First-principles data

crystal & space group & theory & remark & result \\
\hline
GaAlTe$_{3}$ & Cc, #9 & HSE06 + SOC & - & σ/τ (undoped, best-conducting axis, 600 K) 4.5e-05 ×10¹⁸ per Ω m s; σ/τ (undoped, best-conducting axis, 900 K) 0.0046 ×10¹⁸ per Ω m s; undoped electrical conductivity normalised by relaxation time τ (second principal axis, 600 K) 2.3e-05 ×10¹⁸ per Ω m s; undoped electrical conductivity normalised by relaxation time τ (second principal axis, 900 K) 0.0025 ×10¹⁸ per Ω m s; relaxation-time-normalized conductivity at 600 K (undoped, third-highest principal value) 1.9e-05 ×10¹⁸ per Ω m s; relaxation-time-normalized conductivity at 900 K (undoped, third-highest principal value) 0.0019 ×10¹⁸ per Ω m s \\
Y$_{3}$WB$_{7}$ & Cmcm, #63 & r2SCAN + SOC & The undoped crystal's own electrons and holes change the coefficient by 10 μV/K or more up to 10²¹ per cm³ at 300 K, up to 10²¹ at 600 K and up to 10²¹ at 900 K, and the second set's often at heavier doping and lower temperature too. Those values, of which some even have their sign reversed, hang on the overlap, and on giving electrons and holes the same relaxation time. r2SCAN can close a real gap. HSE06 gives these bands no gap & σ/τ at zero doping and T = 300 K 43 ×10¹⁸ per Ω m s; σ/τ at zero doping and T = 600 K 52 ×10¹⁸ per Ω m s; σ/τ at zero doping and T = 900 K 61 ×10¹⁸ per Ω m s \\
AgZnAsO$_{4}$ & I$\bar{4}$, #82 & r2SCAN + SOC & - & σ/τ at zero doping and T = 900 K 0.0019 ×10¹⁸ per Ω m s \\
BeZnSi2P4 & I-4 & r2SCAN + SOC & - & σ/τ at zero doping and T = 900 K 0.0011 ×10¹⁸ per Ω m s \\
AuNb(PO$_{4}$)$_{2}$ & C2/m, #12 & r2SCAN + SOC & The undoped crystal's own electrons and holes change the coefficient by 10 μV/K or more up to 10¹⁹ per cm³ at 900 K, and the second set's often at heavier doping and lower temperature too. Those values hang on the gap, and on giving electrons and holes the same relaxation time. r2SCAN usually makes a gap too narrow. HSE06 gives these bands a gap of 2.25 eV; The holes are so heavy that they may hop rather than move in bands, which the calculation assumes & σ/τ (undoped, best-conducting axis, 900 K) 0.0045 ×10¹⁸ per Ω m s; undoped electrical conductivity normalised by relaxation time τ (second principal axis, 900 K) 0.0031 ×10¹⁸ per Ω m s; relaxation-time-normalized conductivity at 900 K (undoped, third-highest principal value) 0.00021 ×10¹⁸ per Ω m s \\
alpha-SnSe & Pnma & HSE06 + SOC & - & intrinsic electrical conductivity in the a direction divided by the relaxation time at 600 K 0.00023 ×10¹⁸ per Ω m s; intrinsic electrical conductivity in the a direction divided by the relaxation time at 900 K 0.016 ×10¹⁸ per Ω m s; relaxation-time-normalized electrical conductivity of the undoped crystal parallel to the b axis at 600 K 0.00053 ×10¹⁸ per Ω m s; relaxation-time-normalized electrical conductivity of the undoped crystal parallel to the b axis at 900 K 0.025 ×10¹⁸ per Ω m s; c-axis electrical conductivity per relaxation time σ/τ of the undoped material at 600 K 0.00049 ×10¹⁸ per Ω m s; c-axis electrical conductivity per relaxation time σ/τ of the undoped material at 900 K 0.022 ×10¹⁸ per Ω m s \\
In$_{6}$Se$_{7}$ & P2$_{1}$/m, #11 & HSE06 + SOC & - & σ/τ (undoped, best-conducting axis, 300 K) 0.0028 ×10¹⁸ per Ω m s; σ/τ (undoped, best-conducting axis, 600 K) 0.15 ×10¹⁸ per Ω m s; σ/τ (undoped, best-conducting axis, 900 K) 0.76 ×10¹⁸ per Ω m s; undoped electrical conductivity normalised by relaxation time τ (second principal axis, 300 K) 0.0027 ×10¹⁸ per Ω m s; undoped electrical conductivity normalised by relaxation time τ (second principal axis, 600 K) 0.14 ×10¹⁸ per Ω m s; undoped electrical conductivity normalised by relaxation time τ (second principal axis, 900 K) 0.70 ×10¹⁸ per Ω m s \\
AgInSnS$_{4}$ & Imma, #74 & r2SCAN + SOC & The undoped crystal's own electrons and holes change the coefficient by 10 μV/K or more up to 10¹⁹ per cm³ at 900 K, and the second set's often at heavier doping and lower temperature too. Those values hang on the gap, and on giving electrons and holes the same relaxation time. r2SCAN usually makes a gap too narrow. HSE06 gives these bands a gap of 1.45 eV & σ/τ at zero doping and T = 600 K 0.0013 ×10¹⁸ per Ω m s; σ/τ at zero doping and T = 900 K 0.046 ×10¹⁸ per Ω m s \\